{"formula": "LuBO₃", "sg": "Pmmn, orthorhombic", "xc": "DFT (LDA)", "unit-cell volume [Å³]": 112.4, "number of formula units Z": 2}
{"formula": "TiSe", "sg": "Pm3̄m, cubic", "xc": "DFT-PBE", "unit cell volume (2 atoms) [Å³]": 32.88}
{"formula": "Mn₂Co₄HgGe", "sg": "R3̄m, rhombohedral", "xc": "DFT (LDA)", "unit cell volume (hexagonal axes, 24 atoms) [Å³]": 278.4}
{"formula": "BaLa₄Ti₄O₁₅", "sg": "P3̄, trigonal", "xc": "DFT-r2SCAN", "cell volume [Å³]": 611.5, "number of atoms in the cell": 48}
{"formula": "CrMoIr₈", "sg": "P4/m, tetragonal", "xc": "DFT-PBEsol", "cell volume V [Å³]": 138.9, "number of atoms in the cell": 10}
{"formula": "Ti₅Pt₃", "sg": "P4̄m2, tetragonal", "xc": "DFT-HSE06", "cell volume (Z = 1) [Å³]": 123.9}
{"formula": "Tc₄O₁₁F₆", "sg": "P1̄, triclinic", "xc": "DFT-r2SCAN", "unit cell volume [Å³]": 287.3, "number of formula units Z": 1}
{"formula": "NaAg₆Al₆", "sg": "Immm, orthorhombic", "xc": "DFT-r2SCAN", "cell volume [Å³]": 454.2, "number of formula units Z": 2, "volume per atom [Å³]": 17.47}
{"formula": "Hf₃Zr₅In₂Bi₂", "sg": "Imm2, orthorhombic", "xc": "DFT-PBEsol", "cell volume (24 atoms) [Å³]": 530.0}
{"formula": "TiWAl₆", "sg": "C2/m, monoclinic", "xc": "DFT-r2SCAN", "cell volume (Z = 2) [Å³]": 241.7}
{"formula": "TiP-type HfP", "sg": "P63/mmc", "xc": "MS-B86bl", "unit cell volume (8 atoms) [Å³]": 142.8}
{"formula": "CoPdNi", "sg": "P3m1, trigonal", "xc": "EAM (force field)", "unit cell volume (Z = 1) [Å³]": 37.65}
{"formula": "CoRu₃Cu₃", "sg": "Imm2, orthorhombic", "xc": "DFT-r2SCAN", "cell volume V (Z = 2) [Å³]": 177.0}
{"formula": "LaMg₃", "sg": "P6₃/mmc, hexagonal", "xc": "optB88-vdW", "cell volume [Å³]": 217.5, "number of formula units Z": 2, "volume per atom [Å³]": 27.19}
{"formula": "La5AsTe4", "sg": "I4/mmm", "xc": "r2SCAN+rVV10", "volume of the unit cell [Å³]": 657.2, "number of atoms in the cell": 20}
{"formula": "HfTeHI", "sg": "Cm, monoclinic", "xc": "rVV10", "unit cell volume [Å³]": 186.1, "number of atoms in the cell": 8, "volume per atom [Å³]": 23.26}